Computed values

With r²SCAN+rVV10, we obtain for P63/mcm Nb5N6(0001) on P63/mmc BaAgP(0001) (remark: this method failed a lab check: work of separation) an interfacial work of separation of 1.63 J/m2.

With r²SCAN+rVV10, we obtain for a CdCN2 (01-12)/monoclinic BiVO4 (010) stack an interfacial work of separation of 0.784 J/m2, a d_min (film–substrate) of 2.42 Å and an interface dipole barrier of -0.595 eV.

Calculations on P-6m2 NbN(10-10) on P63mc InN(11-20) with r²SCAN+rVV10 (remark: this method failed a lab check: work of separation) yield an interfacial work of separation of 1.31 J/m2.

With r²SCAN+rVV10, we obtain for a PdCoO2 (0001)/Ta3N5 (001) stack (remark: this method failed a lab check: work of separation) an interfacial work of separation of 3.43 J/m2.

With r²SCAN+rVV10, we obtain for a TiW (100) [bcc (100)]/AuSn (10-11) stack an interfacial work of separation of 3.35 J/m2, a d_min (film–substrate) of 2.69 Å and a contact potential of -0.44 eV.

Calculations on F-43m ZnS(110) on Fd-3m Si(110) with r²SCAN+rVV10 yield an interfacial work of separation of 2.09 J/m2, a d_min (film–substrate) of 2.25 Å and an interface dipole barrier of -0.344 eV.

With r²SCAN+rVV10, we obtain for a rhombohedral InSe (0001)/Bi2Se3 (0001) stack an interfacial work of separation of 0.274 J/m2, a d_min (film–substrate) of 3.74 Å and an interface dipole barrier of -0.00385 eV.

Calculations on C2/c Nb2O5(100) on C2/c Ta2O5(100) with r²SCAN+rVV10 yield an interfacial work of separation of 2.44 J/m2, a d_min (film–substrate) of 2.11 Å and an interface dipole barrier of -0.19 eV.

With r²SCAN+rVV10, we obtain for a LaBi (100)/CdTe (100) stack (remark: this method failed a lab check: work of separation) an interfacial work of separation of 0.85 J/m2.

With r²SCAN+rVV10, we obtain for Fm-3m VH2(111) on Pm-3m ScPd3(100) an interfacial work of separation of 2.51 J/m2, a d_min (film–substrate) of 1.77 Å and a contact potential of -0.207 eV.

Calculations on Fm-3m RbBr(100) on Fm-3m BaTe(100) with r²SCAN+rVV10 yield an interfacial work of separation of 0.489 J/m2, a d_min (film–substrate) of 3.43 Å and an interface dipole barrier of -0.799 eV.

With r²SCAN+rVV10, we obtain for a MnIr (112)/Ag3Sn (100) stack an interfacial work of separation of 2.78 J/m2, a d_min (film–substrate) of 2.63 Å and a contact potential of -0.19 eV.

With r²SCAN+rVV10, we obtain for a Tl (10-10)/Pb2ZrTiO6 (110) [perovskite (100)] stack (remark: this method failed a lab check: work of separation) an interfacial work of separation of 0.545 J/m2.

Calculations on a LaTaO4 (001)/ZnSnP2 (110) stack, lattice match 2 with r²SCAN+rVV10 yield an interfacial work of separation of 0.893 J/m2, a d_min (film–substrate) of 2.02 Å and an interface dipole barrier of -1.70 eV.

With r²SCAN+rVV10, we obtain for a tetragonal ZrO2 (100)/Mg3P2O8 (011) stack an interfacial work of separation of 1.14 J/m2, a d_min (film–substrate) of 1.96 Å and an interface dipole barrier of -1.75 eV.

With r²SCAN+rVV10, we obtain for a ScB2 (10-11)/AlInP2 (100) [zincblende (110)] stack, lattice match 2 (remark: this method failed a lab check: work of separation) an interfacial work of separation of 1.79 J/m2.

With r²SCAN+rVV10, we obtain for a ZrTe2 (0001)/Ca3BiN (110) stack (remark: this method failed a lab check: work of separation) an interfacial work of separation of 0.82 J/m2.

With r²SCAN+rVV10, we obtain for I-42d CuGaS2(110) on Cc Cu2SnS3(010) an interfacial work of separation of 1.33 J/m2, a d_min (film–substrate) of 2.26 Å and an interface dipole barrier of -0.176 eV.

Calculations on Pm-3m Fe4N(100) on F-43m AlSb(100), fit 2 with r²SCAN+rVV10 (remark: this method failed a lab check: work of separation) yield an interfacial work of separation of 2.47 J/m2.

Calculations on a NbSb2 (20-1)/Cu (110) stack with r²SCAN+rVV10 yield an interfacial work of separation of 2.26 J/m2, a d_min (film–substrate) of 2.47 Å and a contact potential of 0.28 eV.

Calculations on a Mg2Sn (111)/Ba4Sb2O (101) stack with r²SCAN+rVV10 yield an interfacial work of separation of 0.74 J/m2, a d_min (film–substrate) of 1.93 Å and an interface dipole barrier of 1.46 eV.

Calculations on a hexagonal MoS2 (0001)/PbTe (111) stack, lattice match 2 with r²SCAN+rVV10 yield an interfacial work of separation of 0.297 J/m2, a d_min (film–substrate) of 3.19 Å and an interface dipole barrier of 0.298 eV.

Calculations on an AlInN2 (010) [wurtzite (10-10)]/WS2 (0001) stack with r²SCAN+rVV10 yield an interfacial work of separation of 0.65 J/m2, a d_min (film–substrate) of 2.79 Å and an interface dipole barrier of 0.37 eV.

With r²SCAN+rVV10, we obtain for a SnO2 (110)/monoclinic HfO2 (11-1) stack an interfacial work of separation of 2.61 J/m2, a d_min (film–substrate) of 2.01 Å and an interface dipole barrier of 0.458 eV.

Calculations on a ZrTe (11-20)/MgF2 (110) stack with r²SCAN+rVV10 (remark: this method failed a lab check: work of separation) yield an interfacial work of separation of 0.944 J/m2.

Calculations on a monoclinic MoO2 (010)/Pd7Se2 (100) stack with r²SCAN+rVV10 yield an interfacial work of separation of 1.08 J/m2, a d_min (film–substrate) of 2.08 Å and a contact potential of -0.274 eV.

Calculations on a Mg (0001)/cubic ZnS (110) stack with r²SCAN+rVV10 (remark: this method failed a lab check: work of separation) yield an interfacial work of separation of 0.718 J/m2.

With r²SCAN+rVV10, we obtain for Cmmm BiTi8O7(010) on P63/mmc MgMoN2(0001) (remark: this method failed a lab check: work of separation) an interfacial work of separation of 1.58 J/m2.

Calculations on R-3m SrCN2(11-20) on I-42m Cu2ZnGeSe4(101) with r²SCAN+rVV10 yield an interfacial work of separation of 1.23 J/m2, a d_min (film–substrate) of 1.91 Å and an interface dipole barrier of -2.49 eV.

Calculations on Fm-3m PbS(111) on Pmn21 Cu3PSe4(010) with r²SCAN+rVV10 yield an interfacial work of separation of 0.27 J/m2, a d_min (film–substrate) of 3.10 Å and an interface dipole barrier of -0.34 eV.

With r²SCAN+rVV10, we obtain for I-42d ZnSnAs2(110) on P4mm BaTiO3(110) an interfacial work of separation of 1.06 J/m2, a d_min (film–substrate) of 2.03 Å and an interface dipole barrier of 1.38 eV.

Calculations on a Ta2O5 (100)/AgScO2 (0001) stack with r²SCAN+rVV10 yield an interfacial work of separation of 0.78 J/m2, a d_min (film–substrate) of 2.16 Å and an interface dipole barrier of 0.36 eV.